Computed values

ScGaO3 [P63cm]
functional: DFT (r2SCAN)
remark: signs depend on the cell's orientation
piezoelectric constant e15: 0.08 C/m2
piezoelectric constant e31: 0.02 C/m2
piezoelectric constant e33: -0.57 C/m2

tantalum vanadium oxide (TaV2O6) [P1]
functional: r²SCAN+U and HSE06
remark: signs depend on the cell's orientation
piezoelectric constant e21: 0.20 C/m2
piezoelectric constant e22: -0.50 C/m2
piezoelectric constant e23: -0.81 C/m2
piezoelectric constant e24: -0.14 C/m2
piezoelectric constant e25: 0.02 C/m2
piezoelectric constant e26: -0.32 C/m2

Ga4GeSb2Te [I-42m]
functional: r²SCAN+rVV10 and r²SCAN
remark: signs depend on the cell's orientation
piezoelectric constant e14: 0.28 C/m2
piezoelectric constant e36: 0.30 C/m2

Mg3Fe3(PO4)4 [P1]
functional: r²SCAN+U and HSE06
remark: signs depend on the cell's orientation
piezoelectric constant e21: -0.01 C/m2
piezoelectric constant e22: 0.00 C/m2
piezoelectric constant e23: 0.00 C/m2
piezoelectric constant e24: 0.06 C/m2
piezoelectric constant e25: 0.01 C/m2
piezoelectric constant e26: -0.02 C/m2

nickel iron vanadium oxide (NiFeV4O12) [C2]
functional: r²SCAN+U and HSE06
remark: signs depend on the cell's orientation
piezoelectric constant e14: 0.02 C/m2
piezoelectric constant e16: 0.04 C/m2
piezoelectric constant e21: 0.03 C/m2
piezoelectric constant e22: 0.04 C/m2
piezoelectric constant e23: -0.01 C/m2
piezoelectric constant e25: 0.06 C/m2

zinc beryllium selenide (Zn3BeSe4) [I-42m]
functional: DFT (r2SCAN)
remark: signs depend on the cell's orientation
piezoelectric constant e14: 0.03 C/m2
piezoelectric constant e36: 0.04 C/m2

magnesium manganese sulfide (MgMnS2) [R3m]
functional: r²SCAN and HSE06
remark: signs depend on the cell's orientation
piezoelectric constant e15: 0.15 C/m2
piezoelectric constant e22: 0.19 C/m2
piezoelectric constant e31: 0.13 C/m2
piezoelectric constant e33: -0.27 C/m2

K3O(NO2) [I4cm]
functional: DFT (r2SCAN)
remark: signs depend on the cell's orientation
piezoelectric constant e15: 0.03 C/m2
piezoelectric constant e31: -0.12 C/m2
piezoelectric constant e33: 0.24 C/m2

Li2PO2N [Cmc21]
functional: DFT (r2SCAN)
remark: signs depend on the cell's orientation
piezoelectric constant e15: -0.19 C/m2
piezoelectric constant e24: -0.13 C/m2
piezoelectric constant e31: -0.33 C/m2
piezoelectric constant e32: -0.41 C/m2
piezoelectric constant e33: 0.90 C/m2

barium hafnium titanium oxide (Ba2HfTiO6) [P4mm]
functional: DFT (r2SCAN)
remark: signs depend on the cell's orientation
piezoelectric constant e15: 0.81 C/m2
piezoelectric constant e31: 0.16 C/m2
piezoelectric constant e33: 1.98 C/m2

MgZnSi2As4 [I-4]
functional: DFT (r2SCAN)
remark: signs depend on the cell's orientation
piezoelectric constant e14: 0.04 C/m2
piezoelectric constant e15: 0.05 C/m2
piezoelectric constant e31: 0.04 C/m2
piezoelectric constant e36: -0.03 C/m2

Zn5TeSe4 [I-4m2]
functional: DFT (r2SCAN)
remark: signs depend on the cell's orientation
piezoelectric constant e15: 0.03 C/m2
piezoelectric constant e31: 0.04 C/m2

Ag2MgGeTe4 [I-42m]
functional: r²SCAN+rVV10 and r²SCAN
remark: signs depend on the cell's orientation
piezoelectric constant e14: -0.07 C/m2
piezoelectric constant e36: -0.08 C/m2

Sr2ZnAsP [Cmc2_1]
functional: r²SCAN+rVV10 and r²SCAN
remark: signs depend on the cell's orientation
piezoelectric constant e15: -0.06 C/m2
piezoelectric constant e24: -0.55 C/m2
piezoelectric constant e31: 0.04 C/m2
piezoelectric constant e32: -0.87 C/m2
piezoelectric constant e33: 0.85 C/m2

BaBi3Fe3TiO12 [R3]
functional: r²SCAN+U and HSE06
remark: signs depend on the cell's orientation
piezoelectric constant e11: -0.17 C/m2
piezoelectric constant e14: 0.03 C/m2
piezoelectric constant e15: -3.35 C/m2
piezoelectric constant e22: 0.87 C/m2
piezoelectric constant e31: -2.40 C/m2
piezoelectric constant e33: -3.47 C/m2

Cu4MnSi2S7 [C2]
functional: r²SCAN and PBEsol+U
remark: signs depend on the cell's orientation
piezoelectric constant e34: -0.10 C/m2
piezoelectric constant e36: -0.05 C/m2